| Compound | Symmetry | Functional | Magnetic moment [μB per atom] |
|---|---|---|---|
| double perovskite cesium sodium lanthanum chloride | - | r²SCAN | 0.00 |
| YSbSiO6 | P312 | r²SCAN | 0.00 |